| Crystal | Symmetry | System | Method | Remark | Result |
|---|---|---|---|---|---|
| HgMg3STe3 | P3m1 | - | GGA-PBEsol | - | harmonic mean of the directional hole effective masses 0.206 m0; Hill shear modulus 12.32 GPa; VRH-averaged elastic modulus E 33.54 GPa; elastic stiffness c11 58.35 GPa; elastic stiffness c12 33.66 GPa |
| C6H16In2N2Se5 | C2/c | - | r2SCAN+rVV10 | - | enthalpy of formation -0.3 eV per atom |
| Na3MoF7 | Cm | - | r2SCAN+U | - | mn* at 3° to the bc-plane normal 6.0 m0; b-axis electron effective mass 9.7 m0; conduction-band effective mass at 3° from the c axis 22 m0 |
| Cr7TiO12 | P1 | - | r2SCAN+U | - | μ_Ti -0.62 Bohr magnetons |
| In3Al2N2P3 | R3m | -1.2% uniaxial strain along [1-100] | PET-OMAD-S (machine-learned potential) | - | average volume per atom 19 Å³ per atom |
| C3H7MgNO7 | P212121 | - | r2SCAN+rVV10 | - | mean Bader effective charge QB of N -0.64 e; mean Bader effective charge QB of H 0.35 e; mean Bader effective charge QB of Mg 1.78 e; mean Bader effective charge QB of C 1.72 e; mean Bader effective charge QB of O -1.25 e |
| monoclinic HfO2 | P21/c | Zr–Li defect pair (Zr_{Hf}–Li_{i}) | PBE0 | some electrons of Zr_Hf–Li_i(0) may be the host's own; some electrons of Zr_Hf–Li_i(-1) may be the host's own | charge-state transition level (0/-) referenced to the VBM 5.77 eV |
| Si | - | B–S defect pair (B_{Si}–S_{Si}) | r²SCAN | - | association energy (positive means attraction) for B_{Si} (q = -1) + S_{Si} (q = +2) ⇌ (B_{Si}-S_{Si}) (q = +1) 0.72 eV; association energy (positive means attraction) for B_{Si} (q = -1) + S_{Si} (q = +1) ⇌ (B_{Si}-S_{Si}) (q = 0) 0.42 eV |